DFT results

Rh$_3$Ir$_2$Cu (space group P4/mmm) by r2SCAN meta-GGA -> permittivity at 633 nm (ε1) -30, permittivity at 633 nm (ε2) 36
ZrVMo$_{14}$ (space group Cmmm) by r2SCAN meta-GGA -> permittivity at 633 nm (ε1) -1.8, permittivity at 633 nm (ε2) 31
Zr$_6$IrSn$_2$ (space group P$\bar{6}$2m) by r2SCAN meta-GGA -> permittivity at 633 nm (ε1) -0.40, permittivity at 633 nm (ε2) 20
CaGa$_2$Ge$_2$ (space group P$\bar{3}$m1) by r2SCAN meta-GGA -> permittivity at 633 nm (ε1) 18, permittivity at 633 nm (ε2) 21
MgRhSn2 (space group Cmcm) by r2SCAN meta-GGA -> permittivity at 633 nm (ε1) 1.4, permittivity at 633 nm (ε2) 23
HfPd$_3$ (space group Pm$\bar{3}$m) by r2SCAN meta-GGA -> permittivity at 633 nm (ε1) 35, permittivity at 633 nm (ε2) 26
TiNi4Ge (space group C2/m) by r2SCAN meta-GGA -> permittivity at 633 nm (ε1) 7.1, permittivity at 633 nm (ε2) 21
LaYPt$_2$Ga$_2$ (space group P$\bar{3}$m1) by r2SCAN meta-GGA -> permittivity at 633 nm (ε1) -4.5, permittivity at 633 nm (ε2) 10
Fe$_3$Co (space group R$\bar{3}$m) by r2SCAN meta-GGA -> permittivity at 633 nm (ε1) -0.75, permittivity at 633 nm (ε2) 19
SrNiAl$_4$Si$_2$ (space group P4/mmm) by r2SCAN meta-GGA -> permittivity at 633 nm (ε1) 13, permittivity at 633 nm (ε2) 23
Ba$_2$GeSi$_3$ (space group Fmmm) by r2SCAN meta-GGA -> permittivity at 633 nm (ε1) -3.8, permittivity at 633 nm (ε2) 8.8
Mg$_4$NiPd$_2$ (space group R$\bar{3}$m) by r2SCAN meta-GGA -> permittivity at 633 nm (ε1) -9.9, permittivity at 633 nm (ε2) 13
Rh2Ir2Pt (space group P-3m1) by r2SCAN meta-GGA -> permittivity at 633 nm (ε1) -26, permittivity at 633 nm (ε2) 35
Ba2PdAu2 (space group C2/m) by r2SCAN meta-GGA -> permittivity at 633 nm (ε1) -0.10, permittivity at 633 nm (ε2) 10
V$_2$GaN (space group R3m) by r2SCAN meta-GGA -> permittivity at 633 nm (ε1) 3.3, permittivity at 633 nm (ε2) 17
Sc2C (space group P63/mmc) by r2SCAN meta-GGA -> permittivity at 633 nm (ε1) 7.7, permittivity at 633 nm (ε2) 11